First-principles data

| Formula | Symmetry | Method | Remark | Result |
|---|---|---|---|---|
| Ag3Sn co-doped with Cu (7 of 18 Ag sites) and Al (2 of 6 Sn sites) | - | r2SCAN | it fails the test of stability | reaction volume change ΔV/V_0 (elements → compound) -4.99 %; ΔH_f 0.0040 eV/atom; signed distance to the convex hull of competing phases (negative if stable) 0.0823 eV/atom |
| Sr2Rh4CuSn3 | No. 115 | r2SCAN | - | ΔE_hull 23 meV atom⁻¹; cohesive energy of the solid 4.45 eV/atom; total DOS at the Fermi energy 0.42 per eV per atom; band value of the electronic specific heat coefficient 9.8 mJ/(mol K²); density 7.90 g/cm³; formation energy with SOC -0.550 eV/atom |
| CdCuBi4S8 | No. 12 | PBEsol+DMFT | - | linear specific heat coefficient γ 13.83 mJ/(mol K²) |
| Hf2Cu2In | No. 127 | r2SCAN | - | ΔE_hull 12 meV atom⁻¹; cohesive energy of the solid 4.85 eV/atom; total DOS at the Fermi energy 0.52 per eV per atom; band value of the electronic specific heat coefficient 6.15 mJ/(mol K²); density 11.39 g/cm³; formation energy with SOC -0.273 eV/atom |
| antiperovskite Co3SnC | - | r²SCAN, quasi-harmonic to first order, at constant pressure, with the electrons' part, if any | - | r2SCAN-calculated heat capacity Cp at 300 K 110.0 J/(mol K) |
| Nb2FePd | No. 123 | r2SCAN | - | ΔE_hull 95 meV atom⁻¹; cohesive energy of the solid 5.50 eV/atom; total DOS at the Fermi energy 0.62 per eV per atom; band value of the electronic specific heat coefficient 5.80 mJ/(mol K²); density 9.38 g/cm³ |
| VWSb | No. 139 | r²SCAN+rVV10 | - | ΔE_hull 147 meV atom⁻¹; cohesive energy of the solid 5.41 eV/atom; total DOS at the Fermi energy 0.39 per eV per atom; band value of the electronic specific heat coefficient 2.79 mJ/(mol K²); density 10.31 g/cm³; formation energy with SOC -0.028 eV/atom |
| GaTi4Se8 | No. 166 | r2SCAN | - | ΔE_hull 41 meV atom⁻¹; cohesive energy of the solid 4.41 eV/atom; total DOS at the Fermi energy 0.38 per eV per atom; band value of the electronic specific heat coefficient 11.6 mJ/(mol K²); density 4.94 g/cm³ |